DFT results

## GaF3 (Cmcm, no. 63)
r²SCAN shifted to the HSE06 gap results
direct absorption onset at α = 1 μm⁻¹: 8.14 eV
calculated offset of the absorption onset above the band gap: 0.42 eV
direct absorption onset at α = 10 μm⁻¹: 8.55 eV
optical absorption coefficient for vertical transitions at a wavelength of 589 nm: 0.00 per μm
ideal solar conversion efficiency of a 0.5 micron thick PV cell without phonon-assisted absorption: 0.0 %

## Ti2Na2Sb2O (I4/mmm, no. 139)
vdW-DF2 results
formation energy from the elements: -1.15 eV/atom

## monoclinic HfO2 (P21/c), F on O's site next to In on Hf's site
PBE0 results
(1+/0) thermodynamic transition level above the valence band edge: 0.71 eV
(0/2-) thermodynamic transition level above the valence band edge: 5.63 eV

## Mn3Mo (Immm), -2.4% biaxial strain in the (001) plane, other dimensions held
WC results
D(E) averaged from about 0.2 eV below to about 0.2 eV above EF: 1.371 states/eV per atom
average band velocity magnitude at EF: 2.502 10⁵ m/s
spin polarization ratio near the Fermi energy: 47.10 %
maximum local spin moment: 1.401 μ_B

## Sc6SiTe3Se2 (C2/m, no. 12)
r²SCAN results
remark: metallic, and in good metals electrons carry most of the heat
Pugh ratio (K/G): 1.58
P-wave velocity VP: 5.17 km/s
shear wave velocity: 3.03 km/s
average speed of sound: 3.36 km/s
Debye temperature (ΘD): 352 K
minimum lattice contribution to the thermal conductivity: 0.77 W/m-K

## K3VO4 (I-42m), +1% biaxial strain in the (001) plane
GGA-PBEsol results
lowest zone-center optical phonon frequency (negative if imaginary): 69.12 cm-1
direction-averaged optical dielectric constant: 2.613
static refractive index n(0) averaged over directions: 1.616
Δn (ne − no): -0.004

## HfCdO3 (R-3, no. 148)
GGA-PBEsol results
low-frequency dielectric constant: 16.4

## Ni3PtCa2 (R-3m, no. 166), substitutional Sr on the Ca site, sublattice concentration 1/8
r²SCAN results
D(E) averaged from about 0.4 eV below to about 0.4 eV above EF: 0.730 states/eV per atom